We ran r2SCAN on Ce3ON2 [Immm] and found that its energy above the hull (EAH) is 0.0 meV per atom, its energy of cohesion is 6.26 eV atom⁻¹, its density of states at the Fermi level is 0.45 per eV per atom, its bare Sommerfeld coefficient is 6.42 mJ/(mol K²) and its ρ is 7.91 g/cm³.
When Co1 Ge2 Ho2 [C2/m, no. 12] is calculated with r2SCAN, the energy above the hull (EAH) is 7 meV per atom, the density of states at the Fermi level is 0.57 per eV per atom, the bare Sommerfeld coefficient is 6.70 mJ/(mol K²), the ρ is 9.17 g/cm³ and the total moment (4f moments not included) is 0.00 μB per formula unit.
When Rh2In3 [P-3m1] is calculated with r2SCAN, the energy above the hull (EAH) is 19 meV per atom, the energy of cohesion is 4.08 eV atom⁻¹, the density of states at the Fermi level is 0.64 per eV per atom, the bare Sommerfeld coefficient is 7.50 mJ/(mol K²) and the ρ is 9.54 g/cm³.
When manganese diboride (MnB2) [Pmmn, no. 59] is calculated with r2SCAN, the energy above the hull (EAH) is 93 meV per atom, the energy of cohesion is 5.45 eV atom⁻¹, the density of states at the Fermi level is 0.21 per eV per atom, the bare Sommerfeld coefficient is 1.50 mJ/(mol K²) and the ρ is 5.43 g/cm³. Measurements on MnB2 (P6/mmm) find a Sommerfeld coefficient of 4.44 mJ/(mol K²) and a density of 5.3 g/cm³.
We ran r2SCAN on Ca1 In3 Mg1 Rh1 [Pmma, no. 51] and found that its energy above the hull (EAH) is 5 meV per atom, its energy of cohesion is 3.29 eV atom⁻¹, its density of states at the Fermi level is 0.35 per eV per atom, its bare Sommerfeld coefficient is 4.98 mJ/(mol K²) and its ρ is 6.35 g/cm³.
We ran r2SCAN on Co4 Ga2 Nb3 [P-3m1, no. 164] and found that its energy above the hull (EAH) is 96 meV per atom, its energy of cohesion is 5.10 eV atom⁻¹, its density of states at the Fermi level is 0.41 per eV per atom, its bare Sommerfeld coefficient is 8.73 mJ/(mol K²) and its ρ is 8.82 g/cm³.
We ran r2SCAN on Cr1 Cu1 Ni3 [C2/c, no. 15] and found that its energy above the hull (EAH) is 67 meV per atom, its energy of cohesion is 4.20 eV atom⁻¹, its density of states at the Fermi level is 0.75 per eV per atom, its bare Sommerfeld coefficient is 8.80 mJ/(mol K²) and its ρ is 8.71 g/cm³.
We ran r2SCAN on VCoAs [P-62m] and found that its energy above the hull (EAH) is 28 meV per atom, its energy of cohesion is 4.51 eV atom⁻¹, its density of states at the Fermi level is 0.55 per eV per atom, its bare Sommerfeld coefficient is 3.87 mJ/(mol K²) and its ρ is 7.88 g/cm³.
We ran r2SCAN+rVV10 on PtTi2Te6 [P-31m] and found that its energy above the hull (EAH) is 78 meV per atom, its energy of cohesion is 4.06 eV atom⁻¹, its density of states at the Fermi level is 0.41 per eV per atom, its bare Sommerfeld coefficient is 8.73 mJ/(mol K²), its ρ is 6.92 g/cm³ and its SOC-corrected formation energy is -0.607 eV atom⁻¹.
We ran r2SCAN on N2 Pu2 Rh1 [I4/mmm, no. 139] and found that its energy above the hull (EAH) is 0.0 meV per atom, its energy of cohesion is 5.56 eV atom⁻¹, its density of states at the Fermi level is 0.82 per eV per atom, its bare Sommerfeld coefficient is 9.60 mJ/(mol K²), its ρ is 13.58 g/cm³ and its SOC-corrected formation energy is -1.307 eV atom⁻¹.
When Ca2 Cu4 Ge3 Sn1 [P-4m2, no. 115] is calculated with r2SCAN, the energy above the hull (EAH) is 47 meV per atom, the energy of cohesion is 3.81 eV atom⁻¹, the density of states at the Fermi level is 0.35 per eV per atom, the bare Sommerfeld coefficient is 8.2 mJ/(mol K²), the ρ is 6.14 g/cm³ and the SOC-corrected formation energy is -0.348 eV atom⁻¹.
We ran r2SCAN on As3 Rh4 Ti1 Y2 [P-4m2, no. 115] and found that its energy above the hull (EAH) is 103 meV per atom, its energy of cohesion is 5.38 eV atom⁻¹, its density of states at the Fermi level is 0.58 per eV per atom, its bare Sommerfeld coefficient is 13.7 mJ/(mol K²) and its ρ is 8.17 g/cm³.